Within r²SCAN, Mn₄Co₂Bi (space group Cmcm) is found to have a largest atom-resolved magnetic moment of 3.55 μ_B, a magnetization of 0.00 T, an unsigned degree of spin polarisation at EF of 0.00 % and an energetic preference for ferromagnetism over the lowest-lying alternative ordering of -85 meV per magnetic atom.

Within r²SCAN, Zn₄TeSe₂S (space group I4̄2m) is found to have a bulk elastic modulus of 63 GPa.

Within TM, Zr₂AlSi₂ (space group C2/c) (remark: doubtful: it includes the strain energy of another functional's geometry) is found to have a formation enthalpy of -0.9 eV/atom.

Ta₅W₃N₆ (space group C2/m) was studied in r²SCAN+SOC, where its near-Fermi-level density of states (DOS, window half-width ≈ 0.4 eV) equals 0.379 states/eV per atom.

Fr₂CrI₄ (space group I4/mmm) was studied in r²SCAN+U+rVV10, where its chromium 3d occupation number per atom equals 4.7, its mean energy of the filled chromium 3d states measured from the Fermi level equals -2.42 eV, its iodine 5p occupation number per atom equals 5.6 and its mean energy of the filled iodine 5p states measured from the Fermi level equals -2.72 eV.

Within r²SCAN+rVV10 with HSE06 band edges, Se_As in ZnAs₂O₄ (space group P2₁/c) (site 4e at 0.49 0.72 0.91, in the growth that favours it most) (remark: further charges may be stable) is found to have a formation energy in the +1 charge state with the Fermi level at the valence band maximum of -0.50 eV, a formation energy in the 0 charge state with the Fermi level at the valence band maximum of 2.33 eV and a formation energy in the -1 charge state with the Fermi level at the valence band maximum of 5.09 eV.

MgMnN₂ (space group R3̄m) was studied in r²SCAN, where its rms displacement of Mg along c at 298 K equals 0.063 Å, its rms displacement of Mg perpendicular to c at 298 K equals 0.062 Å, its rms displacement of Mn along c at 298 K equals 0.050 Å, its rms displacement of Mn perpendicular to c at 298 K equals 0.052 Å, its rms displacement of N along c at 298 K equals 0.058 Å and its rms displacement of N perpendicular to c at 298 K equals 0.058 Å.

Within r²SCAN+rVV10, BaCu₂P₂Se₆ (space group P1̄) is found to have a K/μ of 2.35, a speed of sound (longitudinal) of 3.10 km s⁻¹, a transverse sound velocity of 1.61 km s⁻¹, a mean sound velocity vm of 1.81 km s⁻¹, a ΘD of 182 K and a minimum lattice thermal conductivity of 0.40 W m⁻¹ K⁻¹.

Within r²SCAN+U+rVV10, RbCrCl₃ (space group C2/c) is found to have a Rb RMS displacement per axis at 0 K of 0.061 Å, a Cr RMS displacement per axis at 0 K of 0.052 Å and a Cl RMS displacement per axis at 0 K of 0.063 Å.

Ge₃As₂P (space group C2/m) was studied in r²SCAN+rVV10, where its elastic stiffness constant C11 equals 44.2 GPa, its elastic stiffness constant C12 equals 31.4 GPa, its elastic stiffness constant C13 equals 15.9 GPa, its elastic stiffness constant C22 equals 144 GPa, its elastic stiffness constant C23 equals 12.0 GPa and its elastic stiffness constant C33 equals 101 GPa.

Within r²SCAN+rVV10, the (111) K2PtCl6-type Rb₂HfCl₆ surface (11.7 Å film) is found to have a surface electron affinity of 2.6 eV.

Within r²SCAN, PdNi₂InSb (space group P3m1) (at 10 GPa) is found to have a lowest optical phonon frequency at Γ (imaginary shown as negative) of 96.32 cm⁻¹.

Within r²SCAN, ZrTi2Pd (space group P4/mmm) is found to have a zirconium 4d occupation number per atom of 3.3, a mean energy of the filled zirconium 4d states measured from the Fermi level of -1.44 eV, a titanium 3d occupation number per atom of 2.8, a mean energy of the filled titanium 3d states measured from the Fermi level of -1.47 eV, a palladium 4d occupation number per atom of 9.2 and a mean energy of the filled palladium 4d states measured from the Fermi level of -4.06 eV.

La₅Bi₂O₁₂ (space group C2/m) was studied in r²SCAN, where its bulk elastic modulus equals 121 GPa.

Rh₂PdB₂ (space group Cc) was studied in r²SCAN, where its ε2^inter(0.5 eV) equals 80, its ε2^inter(0.75 eV) equals 35, its ε2^inter(1 eV) equals 25, its ε2^inter(1.25 eV) equals 23, its ε2^inter(1.5 eV) equals 22 and its ε2^inter(2 eV) equals 14.

As measured, K2GeF6 (P-3m1) has a refractive index of 1.383 (single crystal, at 589 nm, in the basal plane). Within r²SCAN, hexagonal K₂GeF₆ (space group P6₃mc) is found to have an electronic contribution to the dielectric constant of 1.99, an ionic dielectric constant ε_ion of 3.91, a refractive index of 1.41, a birefringence δ of 0.008, a reflectance in the transparent region below the gap of 0.029 and an electronic contribution to the polarizability of 7.69 Å³ per formula unit.